- NbVRh2Pt2Zn2 [C222]: SevenNet-0 (machine-learned potential) unit cell volume 237.7 Å³, number of atoms in the cell 16
- ScNi [R3̄m, #166]: PET-OMAD-S (machine-learned potential) conventional cell volume (hexagonal axes) 91.19 Å³, number of atoms in the cell 6